Calculated properties

scandium bismuth iron oxide (ScBi2FeO6) (R3) by MACE-MPA-0 (machine-learned potential) (remark: not the ground state) -> unit cell volume (hexagonal axes, 30 atoms) 410.1 Å³, volume per atom 13.67 Å³
KBiHf2O6 (I-42m) by r2SCAN+rVV10 -> conventional cell volume (Z = 2) 267.7 Å³, volume per atom 13.38 Å³
La2CdTe4 (Fd-3m) by r2SCAN+rVV10 -> unit-cell volume 2186 Å³, number of atoms in the cell 56
Sn2TiS5Se (P3m1) by rev-vdW-DF2 -> conventional cell volume (Z = 1) 200.2 Å³, volume per atom 22.25 Å³
titanium tin platinum sulfide (TiSnPtS6) (P3m1) by optB88-vdW -> volume of the unit cell (Z = 1) 186.2 Å³
silicon dioxide (Pna2_1) by non-SCC DFTB (tight binding) -> cell volume 167.2 Å³, number of formula units Z 4, volume per atom 13.94 Å³
lanthanum fluoride sulfide (P6_3/mmc) by PBEsol -> unit cell volume 113.3 Å³, number of formula units Z 2
intermetallic Mg4Zr4Pd3Pt5 (Cm) by PBEsol -> unit cell volume (32 atoms) 561.1 Å³, volume per atom 17.53 Å³
Ba10RuO11 (Immm) by r2SCAN -> volume of the conventional unit cell (44 atoms) 892.3 Å³
intermetallic YbPdCu4 (F-43m) by r2SCAN -> volume of the unit cell 341.5 Å³, number of atoms in the cell 24, volume per atom 14.23 Å³
Tm3AsS2 (Immm) by r2SCAN -> unit cell volume 252.0 Å³, number of formula units Z 2
TaNbWC3 (I4mm) by PET-OMAD-S (machine-learned potential) -> unit-cell volume (12 atoms) 129.0 Å³, volume per atom 10.75 Å³
potassium gallium germanide (KGaGe) (P6_3/mmc) by r2SCAN -> unit cell volume (Z = 2) 167.3 Å³
MgSn2GeO4 (I4mm) by rVV10 -> unit-cell volume (16 atoms) 273.5 Å³
rhombohedral lanthanum orthoferrite by CHGNet 0.3.0 (machine-learned potential) -> volume of the unit cell (hexagonal axes) 375.0 Å³, number of atoms in the cell 30, volume per atom 12.50 Å³
tin carbide (Sn9C) (R3m) by vdW-DF3-opt1 -> unit-cell volume (hexagonal axes) 939.5 Å³, number of atoms in the cell 30
beta-strontium cyanamide (R-3m) by HSE06 -> cell volume (hexagonal axes) 206.9 Å³, number of formula units Z 3
K2PtC2 (P-3m1) by PBEsol -> unit-cell volume 115.9 Å³, number of atoms in the cell 5
calcium lanthanum indium sulfide (Ca2LaInS4) (P2/m) by SCAN+rVV10 -> volume of the conventional unit cell 202.4 Å³, number of atoms in the cell 8, volume per atom 25.31 Å³
K2ZnP2O7 (P42/mnm) by r2SCAN -> cell volume 699.4 Å³, number of atoms in the cell 48
SnSi2Ge3 (F222) by PBE -> volume of the conventional unit cell 584.1 Å³, number of atoms in the cell 24
MgZnGeO3 (P-1) by r2SCAN -> unit-cell volume 159.8 Å³, number of atoms in the cell 12
Ruddlesden–Popper Cs3Cd2Cl7 by r2SCAN -> cell volume V 764.2 Å³, number of formula units Z 2, volume per atom 31.84 Å³
intermetallic Pt2NiGa (P4/mmm) by PBEsol -> cell volume (4 atoms) 54.16 Å³, volume per atom 13.54 Å³